formula & space group & theory & result \\
\hline
Mg₂Pd₉As & No. 123 & r2SCAN & bulk resistivity times mean free path along the axis where the product is largest 13.1 ×10⁻¹⁶ Ω m² \\
BaNi₂Ir & No. 160 & r2SCAN & bulk resistivity times mean free path along the axis where the product is largest 227 ×10⁻¹⁶ Ω m²; spin polarization of the current 82 % \\
Ca₂RuIrSi₂ & No. 115 & r2SCAN & bulk resistivity times mean free path along the axis where the product is largest 37.8 ×10⁻¹⁶ Ω m² \\
Sc₅SbAs₄ & No. 87 & r2SCAN & bulk resistivity times mean free path along the axis where the product is largest 52.6 ×10⁻¹⁶ Ω m² \\
Ca₅YAg₆ & No. 65 & r2SCAN & bulk resistivity times mean free path along the axis where the product is largest 14.2 ×10⁻¹⁶ Ω m² \\
double perovskite Ca₂NiOsO₆ & - & r2SCAN+U & bulk resistivity times mean free path along the axis where the product is largest 237 ×10⁻¹⁶ Ω m²; spin polarization of the current 100 % \\
Sc5Pt4Ge6 & Immm & r2SCAN & bulk resistivity times mean free path along the axis where the product is largest 59.6 ×10⁻¹⁶ Ω m² \\
Ti2Si & Pnma & r2SCAN & bulk resistivity times mean free path along the axis where the product is largest 30.0 ×10⁻¹⁶ Ω m² \\
Ba₄Au₃In & No. 25 & r2SCAN & bulk resistivity times mean free path along the axis where the product is largest 87.2 ×10⁻¹⁶ Ω m² \\
HfTi3Pd12 & P4/mmm & r2SCAN & bulk resistivity times mean free path along the axis where the product is largest 58.0 ×10⁻¹⁶ Ω m² \\
Sc₂Ru₃Ga₅ & No. 15 & r2SCAN & bulk resistivity times mean free path along the axis where the product is largest 31.8 ×10⁻¹⁶ Ω m² \\
CaZnF₅ & No. 15 & r2SCAN & bulk resistivity times mean free path along the axis where the product is largest 115 ×10⁻¹⁶ Ω m²; spin polarization of the current -100 % \\
Er₂FeSi₂ & No. 12 & r2SCAN & bulk resistivity times mean free path along the axis where the product is largest 84.6 ×10⁻¹⁶ Ω m² \\
Sr₂Pd₄AgSb₃ & No. 115 & r2SCAN & bulk resistivity times mean free path along the axis where the product is largest 27.0 ×10⁻¹⁶ Ω m² \\
Hf3Zr3MnTe2 & P-62m & r2SCAN & bulk resistivity times mean free path along the axis where the product is largest 67.2 ×10⁻¹⁶ Ω m²; spin polarization of the current 25 % \\
CrNi12Si3 & P4/mmm & r2SCAN & bulk resistivity times mean free path along the axis where the product is largest 38.4 ×10⁻¹⁶ Ω m²; spin polarization of the current 18 % \\